DFT results

Sn(IO3)4 [P-1], for T = 300 K
functional: r2SCAN+rVV10
50% quantile of the κL-weighted phonon frequency distribution for a 100 nm grain size: 52 1/cm
90% quantile of the κL-weighted phonon frequency distribution for a 100 nm grain size: 298 1/cm